Computed values

Rb2K2HgSb2 [R-3m, #166], 121Sb Mössbauer parameters by r²SCAN+rVV10 -> Sb Mössbauer isomer shift with respect to InSb 0.49 mm/s, signed quadrupole coupling constant (QCC) of Sb -10.40 mm/s, principal EFG component V_zz at the Sb site 23.7 ×10²¹ V/m², electric field gradient asymmetry η at the antimony nucleus 0.00